Simulation summary

Al3 In1 P2 Sb2 (Cm), fixed GaAl3P2Sb2 cell
functional: hybrid DFT (HSE06)
calculated E_g (direct): 1.709 eV

Dy2 O1 S2 (P21/c), S vacancy (VS), Wyckoff position 4e at (0.42, 0.22, 0.47)
functional: r²SCAN with HSE06 band edges
remark: further charges may be stable
PL FWHM (300 K, hole capture, initial charge +1): 0.44 eV

AlB2-type uranium diboride
functional: DFT (r2SCAN)
plasma frequency ω_p: 4.76 eV
√⟨v_F²⟩: 3.90 ×10⁵ m/s
electrical resistivity times electron MFP: 9.39 ×10⁻¹⁶ Ω m²
smallest principal plasma frequency: 4.44 eV
largest intraband plasma frequency: 4.91 eV
ρλ product along the best axis: 9.06 ×10⁻¹⁶ Ω m²

Mo2 O8 P1 (P212121)
functional: r²SCAN+U
remark: the magnetic order is undecided
maximum local magnetic moment: 0.50 μB
magnetization: 0.08 T
abs(P(E_F)): 100 %
E(lowest non-FM order) − E(FM): 1 meV per magnetic atom

Cu1 Pt2 Rh1 (I4/mmm)
functional: DFT (r2SCAN)
main component V_zz of the EFG tensor at Rh: 1.67 ×10²¹ V/m²
rhodium electric field gradient (EFG) asymmetry parameter: 0.00
main component V_zz of the EFG tensor at Cu: 1.36 ×10²¹ V/m²
copper electric field gradient (EFG) asymmetry parameter: 0.00
abs(C_Q) for Cu: 7.25 MHz
highest Cu NQR frequency: 3.63 MHz

barium cuprate (Cmcm)
functional: r²SCAN+U
density: 5.86 g/cc
decomposition energy ΔE_d (compound minus competing phases): -25 meV atom⁻¹

O10 Rh3 V2 (P21/c)
functional: PBEsol+DMFT at 600 K
magnetic-ion character at the poorer band edge in DMFT, set to 0 if gapless or if a wide band determines the gap: 0.00 %
DMFT renormalisation factor Z: 0.84

I-42d CuBSe2 (103) grown on I-42d CuGaS2 (103)
functional: hybrid DFT (HSE06)
remark: not checked against measurements
valence band offset (CuBSe2 relative to CuGaS2): 0.51 eV
conduction band offset (CuBSe2 relative to CuGaS2): 0.66 eV

antiperovskite Fe3RhN(111) surface, outermost layer a half-occupied layer of N, subsurface Fe3Rh
functional: DFT (r2SCAN)
WF: 5.18 eV

Ga1 Ni6 Zn5 (P2/m)
functional: DFT (r2SCAN)
main component V_zz of the EFG tensor at Ga: -2.28 ×10²¹ V/m²
gallium electric field gradient (EFG) asymmetry parameter: 0.12
abs(C_Q) for Ga: 9.45 MHz
highest Ga NQR frequency: 4.73 MHz

Au1 Ba1 Cu1 O4(100) surface (C2/m)
functional: r²SCAN+rVV10
surface energy σ: 0.50 J/m²

AgCuF4 (C2/c)
functional: r²SCAN + SOC
valence-band spin splitting: 0.00 meV
valence-band spin-splitting strength α_v: 0.00 eV Å
SOC-induced conduction-band spin splitting: 0.00 meV
SOC-induced spin-splitting parameter α (conduction band): 0.00 eV Å

F6 Fe2 Mg1 (Pnnm)
functional: r²SCAN+U
Néel temperature: 14 K
magnetic ordering temperature in the mean-field approximation: 26 K
Weiss constant θ: -24 K
bandwidth of spin-wave excitations: 3.7 meV
spin-wave velocity along the fastest direction: 1.2 km s⁻¹
slowest spin-wave velocity v_sw: 0.25 km s⁻¹

Ca2 Ga1 Ir1 O6 (P21/c)
functional: r²SCAN shifted to the HSE06 gap
static index of refraction (electronic only): 2.76
high-frequency dielectric constant: 7.61
refractive index at a wavelength of 589 nm: 1.57
long-wavelength birefringence: 0.166
double refraction for 589 nm light: 1.225
photon energy at which the direct absorption coefficient reaches 1 μm⁻¹: 1.53 eV

Hg4 S3 Se1 (R3m), fixed Cd4S3Se cell
functional: DFT (r2SCAN)
mean nearest-neighbour distance: 2.556 Å
average nearest-neighbor distance at the 4-coordinate Hg site: 2.574 Å

Ce3Th2PaN6 (C2/m)
functional: DFT (r2SCAN)
D(E_F) with spin-orbit interaction: 0.58 per eV per atom

C1 Hf3 Sn1 (Cmcm)
functional: DFT (r2SCAN)
Hf 5d partial density of states at the Fermi level per eV per Hf atom: 0.59
Sn 5s partial density of states at the Fermi level per eV per Sn atom: 0.011
Sn 5p partial density of states at the Fermi level per eV per Sn atom: 0.13
C 2p partial density of states at the Fermi level per eV per C atom: 0.061

Cl2 Cs2 N2 O6 Pb1 (I41/amd)
functional: DFT (r2SCAN)
average on-site force constant of Cs: 24 N/m
average on-site force constant of Pb: 74 N/m
average on-site force constant of N: 925 N/m
average on-site force constant of Cl: 35 N/m
average on-site force constant of O: 366 N/m

Cu2 Li2 O6 Te1 (C2/m)
functional: DFT (r2SCAN)
net magnetic moment μ: 0.00 μ_B/atom

W3Zr on amorphous Al2O3
functional: r²SCAN with HSE06 band edges
remark: a learned potential made the glass; doubtful
hole injection barrier: 4.49 eV

C1 N1 Nb1 Ta1 (P3m1), neutral Ta vacancy (VTa) (next to 3 C and 3 N), periodic cell with 48 atoms
functional: DFT (r2SCAN)
DOS within ~0.4 eV of E_F: 0.348 states/eV per atom

Co1 Cu1 Ti2(110) surface (P4mm), d_slab = 4.3 Å
functional: DFT-PBEsol
net magnetic moment μ: 0.00 μ_B/atom

Ac1 La1 Mg1 O4 (Cmcm)
functional: DFT (r2SCAN)
electron density-of-states effective mass: 0.56 m₀
electron effective density of states (Nc) at room temperature: 1e+19 cm⁻³
energy separation to the next conduction band: 1.50 eV
hole effective mass: 1.7 m₀
hole density-of-states effective mass: 5.4 m₀
effective valence band density of states (300 K): 3.2e+20 cm⁻³

Al6 Co2 Nb1 (Fmmm)
functional: DFT-PBEsol
DOS within ~0.2 eV of E_F: 0.709 states/eV per atom